Computed values

crystal, symmetry, functional, remark, result
Be5Hf, P6/mmm, r2SCAN, -, net magnetic moment 0.00 μB per formula unit
Au2CrO2, P-3m1, AM05, "doubtful: the k-mesh, or the interpolation on it, may be too coarse; another spin order may be lower", net magnetic moment 2.70 μB per formula unit
In2LiNb2, I4/mmm, PBEsol, -, total magnetic moment per formula unit 0.00 μB
NiSr6, Cmcm, PBEsol, -, net magnetic moment 0.00 μB/formula unit
Be15Cu8Ti6, Fm-3m, r2SCAN, -, net magnetic moment 0.00 μB per formula unit
Hf2NbO8Ti, Pmmm, rSCAN, -, magnetic moment 0.48 μB/formula unit
BiNb2S6Ta, P6_322, HSE06, -, magnetic moment 0.00 μB/formula unit
Cr2Gd4MgMnO12, P-1, r2SCAN+U, the magnetic order is undecided, total spin moment 3.0 μB/formula unit
As3Os2Se, C2/m, r2SCAN+rVV10, -, net magnetic moment 0.00 μB per formula unit
Sr2FeGeO6, Fm-3m, r2SCAN+U, -, total magnetic moment 4.1 μB/formula unit
Si3Ti4W, I4/mcm, r2SCAN, -, net moment per formula unit 0.00 μB
Cl6Cr2Mg, C2/m, HSE06, another spin order may be lower, net magnetic moment 8.00 μB per formula unit
Al6WZr, C2/m, r2SCAN, -, magnetic moment per formula unit 0.00 μB
GaMn2N, P6_3/mmc, r2SCAN, -, total magnetization 0.00 μB per formula unit
Cu3LaO12Ru4, Im-3, r2SCAN, -, magnetic moment per formula unit 4.0 μB
Ba4CoO12Ta3, Im-3m, r2SCAN, -, net magnetic moment 0.00 μB/formula unit
CrTiCl6, C2/c, r2SCAN+U+rVV10, -, magnetic moment 0.00 μB per formula unit
EuSeSrTe, R3m, PBE, another spin order may be lower, total magnetization 6.99 μB per formula unit
SiS2, P21/c, vdW-DF-cx, -, total magnetic moment 0.00 μB/formula unit
CsF5MgPd, Pnma, r2SCAN+rVV10, -, total spin moment 0.00 μB per formula unit
AuGaGe2Sr, I4mm, r2SCAN, -, magnetic moment per formula unit 0.00 μB
CF2O, P-42_1m, r2SCAN+rVV10, -, total magnetic moment 0.00 μB per formula unit
GeMnTe4Tl2, I-42m, PBEsol, -, magnetic moment per formula unit 0.00 μB
antimony oxysulfide, P2_1/c, r2SCAN+D4, -, total magnetic moment per formula unit 0.00 μB
F6Fr2HgNa, Fm-3m, r2SCAN, -, net moment per formula unit 1.0 μB
Ga3Li, Pm-3m, r2SCAN, -, magnetic moment 0.00 μB/formula unit
Cu5MnSb, P4/mmm, HSE06, another spin order may be lower, total magnetic moment 4.59 μB per formula unit
Be4CuLi, F-43m, r2SCAN, -, total spin moment per formula unit 0.00 μB
Fe2O9Te3, P6_3/m, r2SCAN, -, total spin moment 0.00 μB per formula unit
MgCd2TeSe2, Cmc21, r2SCAN+rVV10, -, total magnetic moment 0.00 μB per formula unit
Fe5Ga, Cmmm, optB88-vdW, -, magnetic moment per formula unit 10.42 μB
Co4Fe8Ge3Pb, P-43m, AM05, another spin order may be lower, magnetic moment per formula unit 21.04 μB